{"formula": "LaTaN3", "sg": "Cm", "xc": "r2SCAN", "single-crystal elastic constant C11 [GPa]": 195, "single-crystal elastic constant C12 [GPa]": 143, "single-crystal elastic constant C13 [GPa]": 36.9, "single-crystal elastic constant C22 [GPa]": 350, "single-crystal elastic constant C23 [GPa]": 155, "single-crystal elastic constant C33 [GPa]": 218}